Computed values

GGA-PBEsol gives SrCsH2F [P4/mmm, tetragonal] (at 1.5 GPa) a volume of 20.6 Å³ per atom. r²SCAN gives PtWTi2 [P4/mmm, tetragonal] an unscreened Drude plasma energy of 4.93 eV, a lowest unscreened intraband plasma energy over electric-field directions of 3.52 eV, a first (lowest) plasmon energy of 13.46 eV, a plasmonic quality factor −ε1/ε2 at 633 nm of 0.28, a solar absorptance of an opaque sample of 37 % and a VLT (10 nm film) of 18 %. r²SCAN gives Li5PS [P4/mmm] a volume of 14.0 Å³ per atom. r²SCAN gives Au4Ag5 [I4/mmm, tetragonal] a bandgap calculated with spin–orbit coupling (SOC) of 0.00 eV. HSE predicts that C49-TiSi2(021)/Si(110):Al_Si, interface site (1.19×10¹⁴ per cm²) (remark: an idealized interface; the same calculation in r2SCAN failed its lab check) has an n-type Schottky barrier height of 0.69 eV and a Schottky barrier height for holes of 0.46 eV. r²SCAN predicts that La2Ni3Si6 [Cmmm] has an avg. Im ε_inter for λ from 800 to 2500 nm of 29. HSE gives K2SiP2 [Ibam, orthorhombic] a theoretical minimum direct energy gap of 2.554 eV. r2SCAN with HSE06 band edges gives carbon on the phosphorus site (C_P) in Na3BP2 [P2_1/c, monoclinic] (site 4e at 0.45 0.06 0.73, in the growth that favours it most) (remark: further charges may be stable) a formation energy in the 0 charge state with the Fermi level at the valence band maximum of 2.14 eV and a formation energy in the -1 charge state with the Fermi level at the valence band maximum of 3.28 eV.